Simulation summary

RbSbTe2 (space group R-3m), neutral Te vacancy, 28-atom cell by optB88-vdW → theoretical widest gap near the Fermi level 0.481 eV, theoretical gap between filled and empty levels 0.481 eV
TiTcPtAl (space group F-43m) by DFT-HSE06 → theoretical widest gap near the Fermi level 0.736 eV, theoretical gap between filled and empty levels 0.736 eV